First-principles data

Q: What does r2SCAN+U give for BaCoPtO4 [P-1]?
A: The conventional cell volume (Z = 8) is 770.0 Å³.

Q: What does DFT-r2SCAN give for Pb<sub>2</sub>LaBa<sub>3</sub> [Immm, no. 71]?
A: The conventional cell volume is 524.2 Å³ and the number of formula units Z is 2.

Task: estimate the EAM (force field) result for Mo<sub>5</sub>TaTi<sub>2</sub> [I4/mmm, no. 139].
Answer: conventional cell volume 259.6 Å³, number of formula units Z 2 and volume per atom 16.23 Å³

Task: estimate the MACE-MPA-0 (machine-learned potential) result for Al<sub>6</sub>CuIr<sub>3</sub> [P3m1, no. 156].
Answer: conventional cell volume (Z = 1) 156.7 Å³

Task: estimate the DFT-PBEsol result for PtCo<sub>4</sub>Ge [P-6m2, no. 187].
Answer: conventional cell volume 71.39 Å³ and number of atoms in the cell 6

Task: estimate the SevenNet-l3i5+D3(BJ) (machine-learned potential) result for Sn<sub>2</sub>Cs<sub>2</sub>Br<sub>3</sub>I<sub>3</sub> [Cmmm, no. 65].
Answer: conventional cell volume 853.7 Å³ and number of formula units Z 2

Task: estimate the PET-OMat-S (machine-learned potential) result for CuCo [C2/m, no. 12].
Answer: conventional cell volume 181.7 Å³, number of formula units Z 8 and volume per atom 11.36 Å³

Q: What does MACE-MPA-0 (machine-learned potential) give for purple plague (AuAl<sub>2</sub>) [Fm-3m, no. 225]?
A: The conventional cell volume is 222.5 Å³ and the number of formula units Z is 4.

Task: estimate the DFT-HSE06 result for Rb2CdGeO4 [I-4].
Answer: conventional cell volume (Z = 2) 292.0 Å³

Q: What does DFT-PBEsol give for InSb-IV [Cmcm]?
A: The conventional cell volume is 648.7 Å³ and the number of formula units Z is 12.

Q: What does rev-vdW-DF2 give for Sb<sub>3</sub>AsSe<sub>3</sub> [R-3m, no. 166]?
A: The conventional cell volume (hexagonal axes, Z = 6) is 1130 Å³.

Task: estimate the PET-MAD-S 1.6 (machine-learned potential) result for ScRbTe<sub>2</sub> [R-3m, no. 166].
Answer: conventional cell volume (hexagonal axes) 410.2 Å³ and number of formula units Z 3

Task: estimate the r2SCAN+rVV10 result for Ag<sub>2</sub>RaGeS<sub>4</sub> [I222, no. 23].
Answer: conventional cell volume 387.2 Å³ and number of formula units Z 2

Task: estimate the optPBE-vdW result for AlAu<sub>2</sub>Ag<sub>2</sub> [C2/m, no. 12] (remark: doubtful: it relaxed to a cell whose proportions differ from the given one's by over 8%).
Answer: conventional cell volume (Z = 2) 176.7 Å³

Task: estimate the r2SCAN+U result for Al<sub>2</sub>Ni<sub>2</sub>O<sub>5</sub> [C2/m, no. 12].
Answer: conventional cell volume (Z = 16) 1336 Å³ and volume per atom 9.280 Å³

Task: estimate the SCAN+rVV10 result for MgZn3Se4 [P-4m2].
Answer: conventional cell volume 185.8 Å³, number of atoms in the cell 8 and volume per atom 23.23 Å³

Task: estimate the WC result for Ti<sub>2</sub>ZrN [Cmmm, no. 65].
Answer: conventional cell volume (Z = 2) 118.0 Å³

Q: What does PBE+D3 give for Sn<sub>3</sub>SSe<sub>5</sub> [R3, no. 146]?
A: The conventional cell volume (hexagonal axes) is 721.4 Å³ and the number of atoms in the cell is 27.

Task: estimate the r2SCAN+rVV10 result for Ba<sub>4</sub>Li<sub>3</sub>CsAs<sub>3</sub> [P3m1, no. 156].
Answer: conventional cell volume 799.3 Å³ and number of atoms in the cell 22

Q: What does MACE-MPA-0 (machine-learned potential) give for AuPtSr<sub>4</sub> [P4/mmm, no. 123]?
A: The conventional cell volume is 214.2 Å³ and the number of formula units Z is 1.

Task: estimate the SevenNet-0+D3(BJ) (machine-learned potential) result for TiHf2SiO8 [Pm].
Answer: conventional cell volume (12 atoms) 129.8 Å³

Q: What does DFT-r2SCAN give for Th<sub>3</sub>As<sub>2</sub>N<sub>2</sub> [R-3m, no. 166]?
A: The conventional cell volume (hexagonal axes, Z = 3) is 474.4 Å³.

Q: What does rVV10 give for Pt<sub>2</sub>B [P6<sub>3</sub>/mmc, no. 194]?
A: The conventional cell volume is 80.34 Å³, the number of formula units Z is 2 and the volume per atom is 13.39 Å³.

Task: estimate the DFT (LDA) result for Mg2HfZn3 [P4/mmm].
Answer: conventional cell volume 96.76 Å³ and number of formula units Z 1

Q: What does DFT-PBEsol give for Pt12SnPb3 [Im-3m]?
A: The conventional cell volume (Z = 2) is 532.8 Å³.

Q: What does DFT-r2SCAN give for TiNbCu6 [Pmm2]?
A: The conventional cell volume (8 atoms) is 103.2 Å³.

Q: What does PET-MAD-S 1.6 (machine-learned potential) give for Na5InS4 [P21/m]?
A: The conventional cell volume (Z = 2) is 463.3 Å³.

Task: estimate the DFT-r2SCAN result for OsFeMn<sub>10</sub> [P1, no. 1].
Answer: conventional cell volume 128.5 Å³, number of atoms in the cell 12 and volume per atom 10.71 Å³

Task: estimate the r2SCAN+rVV10 result for In<sub>3</sub>BiTe<sub>4</sub> [Pm-3m, no. 221].
Answer: conventional cell volume (Z = 1) 248.2 Å³

Q: What does DFT-r2SCAN give for Zr<sub>6</sub>MgN [P-1, no. 2]?
A: The conventional cell volume (Z = 1) is 167.2 Å³ and the volume per atom is 20.90 Å³.

Q: What does DFT-PBEsol give for VMn<sub>2</sub>Si [F-43m, no. 216] (remark: doubtful)?
A: The conventional cell volume is 182.5 Å³ and the number of atoms in the cell is 16.

Q: What does SevenNet-l3i5 (machine-learned potential) give for RuSnBa<sub>2</sub>O<sub>6</sub> [P4/mmm, no. 123]?
A: The conventional cell volume is 141.4 Å³, the number of formula units Z is 1 and the volume per atom is 14.14 Å³.